Al2VCl8 (space group C2/c) | r2SCAN+U+rVV10 | electron density-of-states effective mass 13 m0 | N_C (300 K) 1.2e+21 cm^-3 | energy separation to the next conduction band of the same spin 0.01 eV | density-of-states mass m_d* for holes 20 m0 | valence band effective density of states N_v at room temperature 2.2e+21 cm^-3 | valence-band separation E_v1 − E_v2 within the VBM spin channel 0.04 eV
monoclinic Tb5C2Br9 (space group P2_1/c, #14) | r2SCAN+rVV10 | electron density-of-states effective mass 6.9 m0 | N_C (300 K) 4.5e+20 cm^-3 | energy of the next conduction band above the lowest one 0.00 eV | effective mass of holes 13 m0 | density-of-states mass m_d* for holes 6.6 m0 | valence band effective density of states N_v at room temperature 4.3e+20 cm^-3